First-principles data

barium lanthanum yttrium sulfide (Ba₂LaYS₄) (P2/m); r²SCAN+rVV10; principal component of the electric field gradient at the lanthanum site 4.41 ×10²¹ V/m²; asymmetry parameter η of the La EFG tensor 0.44; La quadrupolar coupling magnitude 22.0 MHz; highest NQR transition frequency for La 4.61 MHz; principal component of the electric field gradient at the yttrium site 1.40 ×10²¹ V/m²; asymmetry parameter η of the Y EFG tensor 0.30
simple cubic P; rev-vdW-DF2; total-energy difference E − E_Pa3̄ -796.4 meV/atom
MgIrPtZn intermetallic (F4̄3m); r²SCAN; formation energy -0.52 eV/atom
C20H13ClS (P-1); r²SCAN+rVV10; average volume per atom 10.5 Å^3/atom
niobium germanide (Nb₂Ge) (I4/mcm); r²SCAN; superconducting Tc for a Coulomb pseudopotential of 0.10 7.0 K; superconducting Tc for a Coulomb pseudopotential of 0.16 3.8 K
strontium silver chromium fluoride (SrAgCrF₆) (P2₁/c); r²SCAN+U; Cr local moment 2.39 μ_B
Hf2MnGe2 (C2/m); r²SCAN; net magnetization 0.00 μB/atom
Ni5GeS2 (I4/mmm); r²SCAN+rVV10; layer exfoliation energy 30.1 meV/Å²; exfoliation energy 47 meV/atom; single-layer electronic density of states at the Fermi energy 0.39 per eV per atom; monolayer work function 5.30 eV; layer height h from lowest to highest nucleus 6.12 angstrom
NdZnPO (R3̄m), positive charge carriers (holes); r²SCAN with spin–orbit coupling; S (600 K, doping 1e+18 cm⁻³) 598 μV K⁻¹; S (600 K, doping 1e+19 cm⁻³) 401 μV K⁻¹; S (600 K, doping 1e+20 cm⁻³) 209 μV K⁻¹; S (600 K, doping 1e+21 cm⁻³) 45 μV K⁻¹
KCdGeAs₂ (P1̄); r²SCAN with spin–orbit coupling; spin-splitting energy ΔE (VB) 0.00 meV; coefficient α of the SOC-induced valence-band spin splitting 0.00 eV Å; SOC-induced conduction-band spin splitting 0.00 meV; CB spin-splitting coefficient α 0.00 eV Å
Sc6SbAs3S2 (C2/m); r²SCAN; principal component of the electric field gradient at the antimony site -1.44 ×10²¹ V/m²; asymmetry parameter η of the Sb EFG tensor 0.12; Sb quadrupolar coupling magnitude 18.9 MHz; highest NQR transition frequency for Sb 5.65 MHz; principal component of the electric field gradient at the sulfur site 0.63 ×10²¹ V/m²; asymmetry parameter η of the S EFG tensor 0.87
R3m GeTe(11-20) on P2/c Lu2WO6(001); r²SCAN+rVV10 with HSE06 band edges; band offset VBM(GeTe) − VBM(Lu₂WO₆) 4.07 eV; band offset CBM(GeTe) − CBM(Lu₂WO₆) 0.0303 eV
barium strontium arsenide (Ba₂SrAs₂) (P3̄m1); SOGGA; min. optical phonon freq. at Γ (imag. as negative) 70.83 cm⁻¹
hafnium niobium gallium carbide (HfNbGaC) (P3̄m1); r²SCAN; formation energy -0.72 eV/atom
TiNb3CN3 (P3m1); GGA-PBEsol; formation energy -1.19 eV/atom
Sb₂SSe₂ (C2/m); rVV10; Voigt–Reuss–Hill shear modulus 23.30 GPa; Young's modulus (Voigt–Reuss–Hill average) 58.50 GPa; polycrystalline Poisson's ratio ν (Hill average) 0.256